Calculated properties

ZrSn2O6 [P-31m]; r2SCAN; CBM effective mass: 0.42 m_0
Ag₄SeS [P4mm]; r2SCAN; CBM effective mass: 0.22 m_0
YFeO₃ [C2/m]; r2SCAN+U; CBM effective mass: 15.00 m_0
SrCF [C2/m], -4.5% biaxial strain in the (001) plane, other dimensions held; r2SCAN; CBM effective mass: 0.80 m_0
SrPdF₄ [I4/mcm]; r2SCAN; CBM effective mass: 2.20 m_0
SnHf₂SiO₈ [Cmmm]; PBEsol; CBM effective mass: 0.39 m_0
SiTeS [I2₁2₁2₁]; r2SCAN; CBM effective mass: 0.55 m_0
KCaAsCl₆ [P312]; r2SCAN+rVV10; CBM effective mass: 1.70 m_0
CdHg2ZnS4 [Cm]; PBEsol; CBM effective mass: 0.05 m_0
Ag₂TeO₃ [P2₁/c]; r2SCAN; CBM effective mass: 1.10 m_0
BiCuTeO₆ [P2/c]; r2SCAN; CBM effective mass: 4.50 m_0
PbPa₂O₇ [R3̄m]; r2SCAN; CBM effective mass: 1.40 m_0
HgAlSbSe [R3m]; HSE06; CBM effective mass: 0.07 m_0
RbPuSn2F8 [P2/m]; r2SCAN+rVV10; CBM effective mass: 29.00 m_0
MnP₂O₇ [P1̄]; r2SCAN+U; CBM effective mass: 6.20 m_0
BaTmFe4O7 [P21]; r2SCAN+U; CBM effective mass: 19.00 m_0
IrPTe [Pmn2₁]; r2SCAN; CBM effective mass: 0.52 m_0
MgCdO₂ [Pmmn]; LDA; CBM effective mass: 0.22 m_0
RbScAs2O7 [P21/c]; r2SCAN; CBM effective mass: 0.62 m_0
Mg₂CdP₂ [P3m1]; r2SCAN; CBM effective mass: 0.27 m_0
C₁₇H₂₀Br₂O [P2₁]; r2SCAN+rVV10; CBM effective mass: 42.00 m_0
C13H14BrN3O2 [P-1]; r2SCAN+rVV10; CBM effective mass: 6.00 m_0
Na₂ZnBr₄ [Cmmm], biaxially strained by +2% in the (001) plane; HSE06; CBM effective mass: 0.38 m_0
NaAg₂Br₂Cl [Cmc2₁]; r2SCAN+rVV10; CBM effective mass: 0.35 m_0